{"compound": "TiBeGe", "space_group": "P6_3/mmc, no. 194", "method": "r2SCAN, harmonic", "ratio of the lowest phonon gap's upper edge to its lower (1 if there is no gap) by r2SCAN": 1.96, "zero-point energy by r2SCAN [meV per atom]": 58.3, "vibrational entropy at 298 K by r2SCAN [J/(mol K)]": 64.8}